DFT results

| Compound | Symmetry | Functional | Result |
|---|---|---|---|
| EuB6 | Pm-3m | DFT-LDA | unit cell volume (Z = 1) 68.32 Å³; volume per atom 9.760 Å³ |
| Ga5AlSb6 | Cm | GGA-PBE | unit cell volume 721.7 Å³; number of atoms in the cell 24 |